Li3TlTiS4 (space group P-43m), Nb dopant on a Ti site, under the most favorable growth conditions for the defect by r2SCAN+rVV10 with HSE06 band edges → formation energy with Fermi level in mid gap 0.60 eV
La7Ga3 (space group P63mc) by r2SCAN → field gradient Vzz (Ga) -2.47 ×10²¹ V/m², field gradient's asymmetry (Ga) 0.59, quadrupole coupling size (Ga) 10.2 MHz, highest NQR line (Ga) 5.39 MHz
Ti2WC2Si (space group P63mc) by N12 → density of states within about 0.4 eV of the Fermi level 0.369 states/eV per atom
Sr2PtSi2 (space group C2/m) by r2SCAN → volume 24 Å³/atom
Hf5In3(110) surface (space group P4/mmm), film thickness 4.3 Å by PBEsol (remark: doubtful) → density of states within about 0.2 eV of the Fermi level 1.272 states/eV per atom
Tl2SbCl6 (space group Fm-3m) by r2SCAN+rVV10 → states at Fermi level with spin-orbit coupling 0.41 per eV per atom
CaLaAgTe3 (space group P21/m) by r2SCAN+rVV10 and r2SCAN → electron Frohlich coupling 0.940, electron polaron binding 19 meV, electron polaron mass 0.49 m_e, hole Frohlich coupling 1.03, hole polaron binding 21 meV, hole polaron mass 0.57 m_e
HfFe4As2 (space group P42/mnm) by r2SCAN → energy of formation -0.3 eV/atom
TiSn3O8 (space group Pc) by r2SCAN → bulk modulus 195 GPa
SrSc2Pd3 (space group P4/mmm) by r2SCAN → interband ε2 (3 eV) 5.6, interband ε2 (5 eV) 10
NiSeO4 (space group Cmcm) by r2SCAN+U → rms displacement at 298 K (Ni, a) 0.077 Å, rms displacement at 298 K (Ni, b) 0.075 Å, rms displacement at 298 K (Ni, c) 0.073 Å, rms displacement at 298 K (Se, a) 0.060 Å, rms displacement at 298 K (Se, b) 0.066 Å, rms displacement at 298 K (Se, c) 0.074 Å
Sc5Ni4Ir (space group P4/mmm) by r2SCAN → bulk modulus 127 GPa
SrTeO3 (space group Pnma) by HSE06 → calculated least direct gap 4.77 eV, calculated band gap with spin-orbit coupling 4.71 eV, calculated least direct gap with spin-orbit coupling 4.76 eV
TlAg2GaTe4 (space group I-4) by r2SCAN+rVV10 → nearest neighbours (Ga–Te) 2.63 Å, nearest neighbours (Ag–Te) 2.76 Å, nearest neighbours (Tl–Te) 2.87 Å
AgBiP2S6 (space group P-1) by r2SCAN+rVV10 → electron mass (at 17° from [11−1]) 0.33 m_e, electron mass (at 12° from [111]) 0.44 m_e, electron mass (at 18° from [1−10]) 0.64 m_e
westerveldite (iron monoarsenide), (101)-oriented surface, terminated by As over Fe2As by r2SCAN → surface energy 1.1 J/m2
Na3Mg2US6 (space group C2/m) by r2SCAN → sizes of spin moments (with spin-orbit coupling, U) 1.10 μB
tetraarsenic trisulfide (As4S3) (space group R-3m), (10-11)-oriented surface by r2SCAN+rVV10 (remark: perhaps lowered by a distortion) → surface energy 0.5 J/m2
Cs2Li2P2Se6 (space group C2/m) by r2SCAN+rVV10 → electron density of states mass 1.2 m_e, effective density of conduction states at 300 K 3.2e+19 per cm³, distance to the next conduction band 0.36 eV, hole mass 1.2 m_e, hole density of states mass 1.6 m_e, effective density of valence states at 300 K 5.1e+19 per cm³
MgAlCrS4 (space group Imma), at 600 K by r2SCAN → frequency below which heat is carried in 100 nm grains (50%) 89 cm-1, frequency below which heat is carried in 100 nm grains (90%) 248 cm-1
RbK2AgO2 (space group Pnnm) by r2SCAN → electrons per atom (filled shells, Rb 4p) 6.0, band centre from the valence band top (filled shells, Rb 4p) -10.95 eV, electrons per atom (filled shells, K 3p) 6.0, band centre from the valence band top (filled shells, K 3p) -13.27 eV, electrons per atom (filled shells, Ag 4d) 9.6, band centre from the valence band top (filled shells, Ag 4d) -3.41 eV
Na2ZnGe2S6 (space group Cc) by HSE06 → electronic permittivity 4.26, refractive index 2.06, birefringence 0.113, reflectance below the gap 0.120, electronic polarisability 31.9 Å³ per formula unit
NaCrSe2 (space group R-3m) by r2SCAN → Curie temperature 78 K, mean field temperature 232 K, Curie Weiss temperature 232 K, magnon bandwidth 64 meV; vs experimental value: Curie-Weiss temperature 130 K
Ir4Zn (space group I4/m) by r2SCAN → bulk modulus 309 GPa